Calculated properties

| Crystal | Method | Remark | Work of separation [J m⁻²] |
|---|---|---|---|
| film of MgPd(110) (Pm-3m) on AlSb(110) (F-43m) | r2SCAN+rVV10 | this method failed a lab check: work of separation | 1.60 |